Simulation summary

compound	symmetry	theory	cell volume [Å³]	number of formula units Z
Co2PdPt2	P4_12_12	DFT (r2SCAN)	273.6	4